We ran r²SCAN+U on Fe$_{3}$TiSb$_{2}$P$_{6}$O$_{24}$ [P1, no. 1] and found that its Fe 3d orbital occupancy per atom is 5.8, its centroid of the occupied Fe 3d PDOS (E$_{VBM}$ = 0) is -6.33 eV, its Ti 3d orbital occupancy per atom is 1.9, its centroid of the occupied Ti 3d PDOS (E$_{VBM}$ = 0) is -6.18 eV, its Sb 5s orbital occupancy per atom is 1.8 and its centroid of the occupied Sb 5s PDOS (E$_{VBM}$ = 0) is -8.18 eV.